Ba₅Pd₆ (space group Cmmm, No. 65) by r2SCAN => conventional cell volume 644.4 Å³, number of formula units Z 2
Li₂HgBi (space group F4̄3m, No. 216) by r2SCAN+SOC => conventional cell volume 365.7 Å³, number of atoms in the cell 16
Zn₃As₂ (space group P4₂/nmc, No. 137) by RPBE => conventional cell volume 879.6 Å³, number of atoms in the cell 40
BeHg₃Te₃S (space group R3m, No. 160) by r2SCAN => conventional cell volume (hexagonal axes, Z = 3) 705.7 Å³
LuRh₃B₂ (space group P6/mmm, No. 191) by r2SCAN => conventional cell volume 77.18 Å³, number of atoms in the cell 6, volume per atom 12.86 Å³
ScNbPd₁₄ (space group P4/mmm, No. 123) by r2SCAN => conventional cell volume (16 atoms) 243.5 Å³
Nb₂TaMo (space group Fm3̄m, No. 225) by HSE06 => conventional cell volume (16 atoms) 273.4 Å³
Ba₂Mg₂AsPO (space group Cmcm, No. 63) by SevenNet-l3i5 (machine-learned potential) => conventional cell volume (Z = 4) 675.2 Å³